{"compound": "Pt2In", "space_group": "P6_3/mmc", "system": "-2% biaxial strain parallel to (0001)", "method": "r²SCAN", "strain perpendicular to the (0001) plane [%]": 1.537}
{"compound": "CuGaSi2O6", "space_group": "R3", "system": "+1% biaxial strain parallel to (0001)", "method": "HSE", "strain perpendicular to the (0001) plane [%]": -0.618}